Computed values

* CsV₂OS₂ in P4/mmm: DFT-r2SCAN colour CIELAB (L*) 58, colour CIELAB (a*) -2, colour CIELAB (b*) -3, colour CIELAB (C*) 3
* Sr₂Sc₂Sn₂O in I4/mmm: DFT-r2SCAN colour CIELAB (L*) 70, colour CIELAB (a*) -3, colour CIELAB (b*) 1, colour CIELAB (C*) 4
* YPdPb in P-62m: DFT-r2SCAN colour CIELAB (L*) 75, colour CIELAB (a*) 8, colour CIELAB (b*) 0.00, colour CIELAB (C*) 8
* CaIr2Zn3 in Cmcm: DFT-r2SCAN colour CIELAB (L*) 76, colour CIELAB (a*) 1, colour CIELAB (b*) 6, colour CIELAB (C*) 6
* MgAg₆Au in P4/mmm: DFT-r2SCAN colour CIELAB (L*) 96, colour CIELAB (a*) -4, colour CIELAB (b*) 16, colour CIELAB (C*) 17
* Sr2Au3Ga4Ge in P-4m2: DFT-r2SCAN colour CIELAB (L*) 82, colour CIELAB (a*) 1, colour CIELAB (b*) 7, colour CIELAB (C*) 7
* YRu₄B₄ in I4₁/acd: DFT-r2SCAN colour CIELAB (L*) 80, colour CIELAB (a*) -1, colour CIELAB (b*) 3, colour CIELAB (C*) 3
* RhIr₂Al₃ in P4/mmm: DFT-r2SCAN colour CIELAB (L*) 72, colour CIELAB (a*) 2, colour CIELAB (b*) 5, colour CIELAB (C*) 5